Simulation summary

Q: What does DFT-r2SCAN give for BeHg3Te4 [I-42m]?
A: The unit cell volume is 506.4 Å³ and the number of formula units Z is 2.